First-principles data

## BiMgIrO6 (space group P-31c, No. 163), 193Ir Mössbauer spectroscopy
r²SCAN results
isomer shift (IS) at the Ir site relative to Ir metal: 0.59 mm/s

## NiIr2Ge4 (space group C2/m, No. 12), 193Ir Mössbauer spectroscopy
r²SCAN results
isomer shift (IS) at the Ir site relative to Ir metal: -0.14 mm/s